- Ag4 Au5 Zn4 [#2], neutral Ag-on-Au antisite defect (next to 3 Ag, 4 Au and 5 Zn), 26-atom supercell, elemental reference states: vdW-DF3-opt1 (remark: doubtful: it includes the strain energy of another functional's geometry) formation energy 0.21 eV
- Ge4 Ir1 Pt3 [#6], neutral Ir-on-Pt antisite defect (site 2 of 3), 32-atom supercell, elemental reference states: mBEEF (remark: doubtful: it includes the strain energy of another functional's geometry) formation energy 0.37 eV